| Compound | Space group | System | Functional | Remark | CBM depth below vacuum [eV] |
|---|---|---|---|---|---|
| La3GaO6 | Cmc21 | (110) surface, ending in O over La, O and Ga, from the bulk band edges | HSE06 hybrid DFT | - | 0.23 |
| NaErSe2 | R-3m | (10-14) surface, ending in Se over NaEr, from the bulk band edges | HSE06 hybrid DFT | 4f levels left out | 2.79 |